Calculated properties

[HSE06] hexagonal Ta6FeBi2 (space group P-62m, no. 189): conventional cell volume = 166.9 Å³, number of formula units Z = 1, volume per atom = 18.55 Å³
[HSE06] Li3Nb4Ru3RhGe4 (space group P-43m): conventional cell volume (Z = 1) = 218.6 Å³
[r2SCAN] Te-I: conventional cell volume (3 atoms) = 107.9 Å³
[r2SCAN] tetragonal Ge2SiC (space group P-4m2, no. 115): conventional cell volume = 65.58 Å³, number of atoms in the cell = 4, volume per atom = 16.40 Å³